When Cr (bcc, Im-3m) is measured, the mean surface energy is 2.32 J/m² (best value, extrapolated to 0 K). According to MACE-MPA-0 (machine-learned potential), the (001) surface of Cr in Pm-3n (6.2 Å film) has a surface energy per unit area of 3.10 J/m2.

At the r2SCAN+rVV10 level, C6O2N4F6(20-1) in P2_1/c shows a surface energy per unit area of 0.12 J/m2.

According to r2SCAN+U, Mn3PdF8(11-1) in P2 has a surface energy per unit area of 0.60 J/m2.

According to r2SCAN, Si3B22C4(010) in Cm has a surface energy per unit area of 3.05 J/m2.

According to r2SCAN, Ba6ZrO8(100) in Fm-3m has a surface energy per unit area of 0.46 J/m2.

According to r2SCAN, CaNi2Zn3(10-10) in P6/mmm (spin polarization neglected) has a surface energy per unit area of 1.26 J/m2.

At the r2SCAN level, the (110) surface of Cu2MnGeSe4 in Pmn21 shows a surface energy per unit area of 0.29 J/m2.

At the r2SCAN level, the (0001) surface of CaMn2Nb3O9 in P3c1 shows a surface energy per unit area of 0.93 J/m2.

According to r2SCAN+U+rVV10, the (021) surface of VO[BO2F(OH)] in P212121 (remark: perhaps lowered by a distortion) has a surface energy per unit area of 0.54 J/m2.

At the r2SCAN+rVV10 level, the (001) facet of LiGaBr4 (lithium tetrabromogallate) in P2_1/c shows a surface energy per unit area of 0.13 J/m2.

At the r2SCAN level, the (103) surface of PrNi2Ge2 in I4/mmm (no spin) shows a surface energy per unit area of 1.15 J/m2.

At the r2SCAN level, Cr2VBO6(110) in Pna2_1 shows a surface energy per unit area of 1.74 J/m2.

At the PBEsol level, Cs2K2HgSb2(11-20) in R-3m (film thickness 6.1 Å) shows a surface energy per unit area of 0.18 J/m2.

According to r2SCAN, the (01-18) surface of BaY2MnHPO2F2 in R3m has a surface energy per unit area of 0.75 J/m2.

According to r2SCAN, YSi3(001) in I4/mmm (terminated by a half-occupied layer of Y, with Y beneath) has a surface energy per unit area of 1.13 J/m2.

At the PBEsol level, the (11-20) surface of TaSnSe2 in P-6m2 (6.8 Å film) shows a surface energy per unit area of 0.94 J/m2.

At the TM level, BaCa3Ge2(110) in Pmc2_1 (film thickness 8.6 Å) (remark: doubtful: it includes the strain energy of another functional's geometry) shows a surface energy per unit area of 0.78 J/m2.

At the r2SCAN+rVV10 level, the (110) surface of Ga(NO2)(NO3)4 in I-4 (remark: perhaps lowered by a distortion) shows a surface energy per unit area of 0.23 J/m2.

At the r2SCAN level, Ti2Ge3Si(131) in C222_1 shows a surface energy per unit area of 1.44 J/m2.

At the PBEsol level, PtAs(10-10) in P6_3/mmc (film thickness 13.4 Å) shows a surface energy per unit area of 0.71 J/m2.

At the r2SCAN level, CsAuGeS4(113) in P4_2/mnm (remark: perhaps lowered by a distortion) shows a surface energy per unit area of 0.25 J/m2.

At the r2SCAN level, the (001) surface of MnFeB2 in Amm2 shows a surface energy per unit area of 2.55 J/m2.

At the PBEsol level, ZrCu2Zn(110) in Fm-3m (film thickness 10.8 Å) shows a surface energy per unit area of 1.90 J/m2.

According to r2SCAN, PbGa2O4(111) in Ama2 has a surface energy per unit area of 1.06 J/m2.

At the r2SCAN+rVV10 level, wolframite-type zinc molybdate(120) shows a surface energy per unit area of 0.93 J/m2.

At the r2SCAN+D4 level, chalcopyrite ZnGeSb2(114) in I-42d shows a surface energy per unit area of 0.68 J/m2.

At the PBEsol level, the (0001) surface of TaGe2 in P6222 (11.2 Å film) shows a surface energy per unit area of 2.04 J/m2.

According to r2SCAN+rVV10, Y3As2Te(10-12) in P-3m1 (Y-terminated, with YAs2Te beneath) has a surface energy per unit area of 0.83 J/m2.

According to r2SCAN, Ni4GeSi3(012) in P2_1/m (spin polarization neglected) has a surface energy per unit area of 1.58 J/m2.

According to BEEF-vdW, K2PuCl6(110) in C2/m (film thickness 17.6 Å) (remark: doubtful: it includes the strain energy of another functional's geometry) has a surface energy per unit area of 0.12 J/m2.

At the LDA level, Rb2RhCo2S4(110) in Fmmm (film thickness 7.4 Å) (remark: doubtful: it includes the strain energy of another functional's geometry) shows a surface energy per unit area of 1.10 J/m2.

According to r2SCAN+rVV10, Ba2SiTe4(011) in P2_1/m has a surface energy per unit area of 0.32 J/m2.